First-principles data

Formula  Symmetry  Theory  Result
Y<sub>2</sub>InGaO<sub>6</sub>  P-6m2, #187  DFT-LDA  volume of the unit cell 129.5 Å³; number of formula units Z 1
Ta<sub>2</sub>FeB<sub>2</sub>  Cmmm, #65  r²SCAN  volume of the unit cell 113.3 Å³; number of formula units Z 2; volume per atom 11.33 Å³
CsMg2Cd2As3  Pmmm  r²SCAN  volume of the unit cell 219.8 Å³; number of atoms in the cell 8; volume per atom 27.48 Å³
Al<sub>2</sub>B<sub>2</sub>SbP<sub>3</sub>  Fmm2, #42  GGA-PBEsol  volume of the unit cell 553.1 Å³; number of formula units Z 4
LuSc<sub>4</sub>  I4/mmm, #139  HSE  volume of the unit cell (Z = 2) 264.6 Å³
W2CSi  Pmn21  GGA-PBEsol  volume of the unit cell (8 atoms) 102.1 Å³; volume per atom 12.77 Å³
Ni<sub>2</sub>Ga<sub>2</sub>Ge  P-3m1, #164  r²SCAN  volume of the unit cell 68.45 Å³; number of formula units Z 1
NaTcF<sub>6</sub>  R-3, #148  r²SCAN  volume of the unit cell (hexagonal axes, Z = 3) 355.2 Å³; volume per atom 14.80 Å³
FeRh<sub>3</sub>AlGa  I4/mmm, #139  r²SCAN  volume of the unit cell 320.5 Å³; number of atoms in the cell 24
ordered Mg<sub>0.4</sub>Hg<sub>0.6</sub>O  Imm2, #44  SevenNet-l3i5 (machine-learned potential)  volume of the unit cell 317.7 Å³; number of atoms in the cell 20
Cs<sub>5</sub>CuSe<sub>3</sub>  Pmm2, #25  GGA-PBE  volume of the unit cell 463.5 Å³; number of atoms in the cell 9
Fe<sub>2</sub>NiIrPt  Cm, #8  r²SCAN  volume of the unit cell 131.8 Å³; number of atoms in the cell 10
SrCuAs  P-6m2, #187  r²SCAN  volume of the unit cell (Z = 1) 67.33 Å³
Mn(CN)<sub>2</sub>  P4<sub>2</sub>nm, #102  r²SCAN  volume of the unit cell (Z = 2) 225.0 Å³
La<sub>2</sub>C  P-3m1, #164  r²SCAN  volume of the unit cell 83.68 Å³; number of formula units Z 1
In<sub>2</sub>GaAlP<sub>4</sub>  Pm, #6  GGA-PBEsol  volume of the unit cell (8 atoms) 182.1 Å³